Calculated properties

Q: What does r2SCAN meta-GGA give for Ho3AlC in Pm-3m?
A: The E_f is -0.55 eV/atom.

Task: estimate the r2SCAN meta-GGA result for Hf4PdAg in P4/mmm.
Answer: E_f -0.31 eV/atom

Q: What does r2SCAN meta-GGA give for NaNbO2 in P63/mmc?
A: The E_f is -2.43 eV/atom.

Q: What does r²SCAN+rVV10 give for Rb2SnI6 in Fm-3m?
A: The E_f is -1.00 eV/atom.

Task: estimate the r2SCAN meta-GGA result for RbGaCr2O8 in C2/m.
Answer: E_f -1.97 eV/atom

Task: estimate the r²SCAN+rVV10 result for RbOCN in Cm.
Answer: E_f -1.09 eV/atom

Task: estimate the r2SCAN meta-GGA result for KHfTiN3 in I4mm.
Answer: E_f -1.52 eV/atom

Q: What does r2SCAN meta-GGA give for ordered K0.75Li0.25Br in Pm-3m?
A: The E_f is -1.94 eV/atom.

Q: What does r2SCAN meta-GGA give for PbSnF4 in R-3m?
A: The E_f is -2.41 eV/atom.

Q: What does r2SCAN meta-GGA give for Ba2BiPaO6 in Fm-3m?
A: The E_f is -2.91 eV/atom.

Task: estimate the MACE-MPA-0 (machine-learned potential) result for AlGaO3 in Pnma.
Answer: E_f -2.41 eV/atom

Task: estimate the r²SCAN+D3 result for NaNH2 in C2/c.
Answer: E_f -0.44 eV/atom
Experiment gives NaNH2 (Fddd) a formation enthalpy of -28.4 kcal/mol (298 K).

Q: What does r²SCAN+U give for La2NiMnO6 in P21/c?
A: The E_f is -2.84 eV/atom.

Q: What does r²SCAN+D4 give for LiSiON in Pca21?
A: The E_f is -2.08 eV/atom.

Q: What does HSEsol give for TlBaAsO4 in P212121?
A: The E_f is -1.92 eV/atom.

Q: What does r2SCAN meta-GGA give for Mg2Ni3GeO8 in R3m?
A: The E_f is -1.76 eV/atom.